First-principles data

crystal	space group	method	remark	result
InS	Pnnm	DFT (PBEsol)	doubtful: it relaxed to a cell whose proportions differ from the given one's by over 8%	volume of the conventional unit cell (Z = 4) 184.6 Å³
L12 PdCu3	Pm-3m	EAM (force field)	-	volume of the conventional unit cell (Z = 1) 50.67 Å³
tetragonal silver bismuth sulfide Ag3BiS4	I-42m	r²SCAN+SOC	-	volume of the conventional unit cell 398.6 Å³; number of atoms in the cell 16
trigonal Cu2GeS3	P31m	DFT (r2SCAN)	-	volume of the conventional unit cell 221.9 Å³; number of atoms in the cell 12
C5H8N4O3	P21	r²SCAN+rVV10	-	volume of the conventional unit cell (Z = 2) 355.2 Å³
monoclinic tin platinum sulfide SnPtS4	P2/m	PBE+D3(BJ)	-	volume of the conventional unit cell 120.2 Å³; number of atoms in the cell 6; volume per atom 20.03 Å³
Cd4SSe3	P3m1	Stillinger-Weber (force field)	-	volume of the conventional unit cell 215.6 Å³; number of formula units Z 1
Mg	Im-3m	DFT (r2SCAN)	-	volume of the conventional unit cell 45.04 Å³; number of atoms in the cell 2